We ran DFT (r2SCAN) on La2Rh5GaB2 in P4/mbm and found that its conventional cell volume (Z = 2) is 304.2 Å³. We ran DFT (r2SCAN) on Cs2YbCl4 in I4/mmm and found that its unit cell volume is 487.5 Å³ and its number of atoms in the cell is 14. When Ti4V3 in R-3m is calculated with DFT-PBEsol, the volume of the conventional unit cell (hexagonal axes) is 312.7 Å³, the number of atoms in the cell is 21 and the volume per atom is 14.89 Å³. When NbB3 in R-3m is calculated with optB88-vdW, the unit-cell volume (hexagonal axes) is 239.5 Å³, the number of atoms in the cell is 24 and the volume per atom is 9.977 Å³. When ScAgSe2 in P212121 is calculated with PET-OMat-S+D3(BJ) (machine-learned potential), the volume of the conventional unit cell (Z = 4) is 342.0 Å³. We ran GFN1-xTB (tight binding) on cubic aluminum arsenide and found that its unit cell volume (Z = 4) is 173.7 Å³. When UPtIn in P-62m is calculated with DFT-PBEsol, the conventional cell volume is 188.4 Å³ and the number of atoms in the cell is 9. When Ba4Bi3SbO12 in C2/m is calculated with DFT (r2SCAN), the unit cell volume (Z = 2) is 646.0 Å³. When Ba2CuPdO4 in C2/m is calculated with DFT (r2SCAN), the unit cell volume (16 atoms) is 268.2 Å³. We ran PET-OMat-S+D3(BJ) (machine-learned potential) on SnPt2S2Se4 in C2 (remark: doubtful: it relaxed to a cell whose proportions differ from the given one's by over 8%) and found that its unit cell volume is 388.6 Å³, its number of formula units Z is 2 and its volume per atom is 21.59 Å³. We ran DFT-PBE on Li4WO4 in I4/m and found that its unit cell volume is 193.1 Å³ and its number of atoms in the cell is 18. We ran DFT (r2SCAN) on Ca2Pd2SnGe3 in Cm and found that its unit cell volume (16 atoms) is 323.5 Å³ and its volume per atom is 20.22 Å³.